Computed values

Within DFT-r2SCAN, a (10-10) slab of Ti<sub>6</sub>AlSi (P-6m2, No. 187) (top layer 2 Ti, then TiAl) is found to have a work function Φ of 3.56 eV.

A (001) slab of SrRhPt (Imma, No. 74) (top layer a half-occupied layer of Rh, then Sr) was studied in DFT-r2SCAN, where its work function Φ equals 3.31 eV.

Within DFT-PBEsol, a (110) slab of CoSn (P2<sub>1</sub>3, No. 198) (treated as non-magnetic) is found to have a work function Φ of 4.55 eV.

Within HSE12, a (100) slab of ordered PbSe<sub>0.4</sub>Te<sub>0.6</sub> (I4/mmm, No. 139) (6.7 Å thick) (remark: doubtful) is found to have a work function Φ of 4.35 eV.